First-principles data

r²SCAN+rVV10 predicts that Hf2AsSe2 (R-3m) has a shear modulus of 30.7 GPa, a Young's modulus (Y) of 76.2 GPa, a Poisson's coefficient ν of 0.24, a density of 8.59 g/cm^3, a K of 43.3 GPa and an elastic anisotropy index Aᵁ of 2.6.

HSE06 gives substitutional carbon on the nitrogen site (C$_\text{N}$) in BaSi$_{6}$ON$_{8}$ (No. 44) (4d site at (0, 0.31, 0.81)) a (0/1-) acceptor level above the valence band of 1.66 eV and a (0/1-) acceptor level below the conduction band of 3.96 eV.